Simulation summary

Task: estimate the r²SCAN+rVV10 with HSE06 band edges result for Pbam Pb3O4(100) on R-3c AlF3(10-14).
Answer: valence band offset of Pb3O4 with respect to AlF3 4.60 eV and conduction band offset of Pb3O4 with respect to AlF3 -4.40 eV

Task: estimate the r²SCAN+rVV10 with HSE06 band edges result for Pnma YF3 (010)/Fd-3m Si (110), lattice match 2.
Answer: valence band offset of YF3 with respect to Si -6.51 eV and conduction band offset of YF3 with respect to Si 2.69 eV